Computed values

Calculations on Sr2Mg2Pd2Sn3Ge in C2 with r2SCAN meta-GGA yield a V/N of 24.0 Å³ per atom.